[r²SCAN+U+rVV10] ZrV2O5 in Cmcm: unit cell volume (Z = 4) = 393.0 Å³
[DFT (r2SCAN)] trigonal InZn2Pd2Ti in P-3m1, trigonal: unit cell volume = 95.10 Å³, number of formula units Z = 1, volume per atom = 15.85 Å³